Calculations on CrSbS2 in R-3m with r2SCAN meta-GGA yield a relative change in magnetic moment per unit volumetric strain, (dM/M)/(dV/V) of 0.43 and a bulk modulus B of 75.2 GPa.
With r2SCAN meta-GGA, we obtain for FePd in P4/nmm a relative change in magnetic moment per unit volumetric strain, (dM/M)/(dV/V) of 0.36 and a bulk modulus B of 170 GPa.
Calculations on CaCuPtO4 in C2/c with r2SCAN meta-GGA yield a relative change in magnetic moment per unit volumetric strain, (dM/M)/(dV/V) of 0.09 and a bulk modulus B of 121 GPa.
Calculations on MgCoIn2 in Cmcm with r2SCAN meta-GGA yield a relative change in magnetic moment per unit volumetric strain, (dM/M)/(dV/V) of 1.44 and a bulk modulus B of 65.1 GPa.
With r2SCAN meta-GGA, we obtain for Pb2MgReO6 in Fm-3m a relative change in magnetic moment per unit volumetric strain, (dM/M)/(dV/V) of 0.13 and a bulk modulus B of 148 GPa.
Calculations on TiVGeC in P-6m2 with r2SCAN meta-GGA yield a relative change in magnetic moment per unit volumetric strain, (dM/M)/(dV/V) of 5.20 and a bulk modulus B of 175 GPa.
With r2SCAN meta-GGA, we obtain for ScNi4Pd in F-43m a relative change in magnetic moment per unit volumetric strain, (dM/M)/(dV/V) of 1.55 and a bulk modulus B of 178 GPa.
Calculations on Ba8Sb in I4/mmm with r2SCAN meta-GGA yield a relative change in magnetic moment per unit volumetric strain, (dM/M)/(dV/V) of 0.32 and a bulk modulus B of 9.0 GPa.
Calculations on TiCoPtGa in F-43m with r2SCAN meta-GGA yield a relative change in magnetic moment per unit volumetric strain, (dM/M)/(dV/V) of 0.15 and a bulk modulus B of 189 GPa.
Calculations on MnPt7Ge2Bi2 in I4/mmm with r2SCAN meta-GGA yield a relative change in magnetic moment per unit volumetric strain, (dM/M)/(dV/V) of 0.24 and a bulk modulus B of 133 GPa.
Calculations on HfTaFeCo in F-43m with r2SCAN meta-GGA yield a relative change in magnetic moment per unit volumetric strain, (dM/M)/(dV/V) of 2.19 and a bulk modulus B of 181 GPa.
With r2SCAN meta-GGA, we obtain for CaGdO2 in R-3m a relative change in magnetic moment per unit volumetric strain, (dM/M)/(dV/V) of 0.06 and a bulk modulus B of 134 GPa.
With r2SCAN meta-GGA, we obtain for La2FeRuSi4 in Amm2 a relative change in magnetic moment per unit volumetric strain, (dM/M)/(dV/V) of 1.56 and a bulk modulus B of 109 GPa.
Calculations on Zr2FeCo2 in Immm with r2SCAN meta-GGA yield a relative change in magnetic moment per unit volumetric strain, (dM/M)/(dV/V) of 1.62 and a bulk modulus B of 143 GPa.
Calculations on Fe3V5O16 in P2 with r2SCAN+U yield a relative change in magnetic moment per unit volumetric strain, (dM/M)/(dV/V) of 0.21 and a bulk modulus B of 208 GPa.
With r2SCAN meta-GGA, we obtain for Mn2ZnGa in P4/mmm a relative change in magnetic moment per unit volumetric strain, (dM/M)/(dV/V) of 0.68 and a bulk modulus B of 89.8 GPa.